Calculated properties

When Li4Pt3O8 in R-3m is calculated with DFT-r2SCAN, the formation energy from the elements is -1.3 eV/atom.

We ran DFT-r2SCAN on orthorhombic InPO₄ in No. 65 and found that its formation energy from the elements is -1.7 eV/atom.

When cubic Rb₂NaZnF₆ in No. 225 is calculated with WC, the formation energy from the elements is -2.5 eV/atom.

When Ti8Fe3Ni in P422 is calculated with DFT-HSE06, the formation energy from the elements is 0.1 eV/atom.